Calculated properties

formula & space group & method & result \\
\hline
Zr$_{4}$V$_{4}$Ni$_{3}$Ru & Amm2 & DFT (r2SCAN) & magnetization 0.20 T; spin polarization at the Fermi level -6 % \\
LaMnFeC$_{2}$ & I$\bar{4}$m2 & DFT (r2SCAN) & magnetization 0.50 T; spin polarization at the Fermi level -14 % \\
C20H16Br2CuN8O8 & P-1 & r²SCAN+rVV10 & magnetization 0.021 T \\
Cs$_{2}$NaPuF$_{6}$ & Fm$\bar{3}$m & r²SCAN+U & magnetization 0.30 T \\
PaTiCl6 & C2/m & r²SCAN+U+rVV10 & magnetization 0.16 T \\
BaCu2MnCl8 & C2/m & r²SCAN+U+rVV10 & magnetization 0.11 T \\
Ni$_{6}$Ir$_{2}$Ge & P$\bar{1}$ & DFT (r2SCAN) & magnetization 0.40 T; spin polarization at the Fermi level -33 % \\
O3-type NaCrS$_{2}$ & R$\bar{3}$m & DFT (r2SCAN) & magnetization 0.49 T \\
W2Cr3Si & R-3m & DFT (r2SCAN) & magnetization 0.015 T; spin polarization at the Fermi level 5 % \\
Fe$_{3}$TiSb$_{2}$(PO$_{4}$)$_{6}$ & P1 & r²SCAN+U & magnetization 0.098 T \\
GeVF4 & Pmn21 & r²SCAN+U & magnetization 0.42 T \\
ScCo$_{4}$Pd & F$\bar{4}$3m & DFT (r2SCAN) & magnetization 1.00 T; spin polarization at the Fermi level -75 % \\
CrFe$_{14}$Ga & Cmmm & DFT (r2SCAN) & magnetization 2.04 T; spin polarization at the Fermi level -38 % \\
Np2O2IBr & P4mm & r²SCAN+rVV10 & magnetization 0.68 T \\
NaPu5Br12 & C2/m & r²SCAN+rVV10 & magnetization 0.56 T; spin polarization at the Fermi level 100 % \\
Gd$_{2}$Cl$_{5}$ & P2$_{1}$/m & r²SCAN+rVV10 & magnetization 1.01 T \\
Na$_{3}$NbF$_{7}$ & Cm & DFT (r2SCAN) & magnetization 0.079 T \\
C7H5FeNO5 & P21/c & r²SCAN+rVV10 & magnetization 0.26 T \\
K$_{3}$AgF$_{6}$ & P2$_{1}$/c & DFT (r2SCAN) & magnetization 0.13 T \\
EuV$_{2}$O$_{6}$(IO$_{3}$) & Pbcm & DFT (r2SCAN) & magnetization 0.39 T \\
Ba$_{6}$Pd$_{2}$Au & C2/m & r²SCAN+rVV10 & magnetization 0.017 T; spin polarization at the Fermi level 27 % \\
TiV(PO$_{4}$)$_{2}$ & P1 & r²SCAN+U & magnetization 0.079 T \\
Ba$_{2}$NiPt & R3m & r²SCAN+rVV10 & magnetization 0.014 T; spin polarization at the Fermi level -38 % \\
Fe$_{3}$Ni$_{4}$ & I4/mmm & DFT (r2SCAN) & magnetization 1.69 T; spin polarization at the Fermi level -62 % \\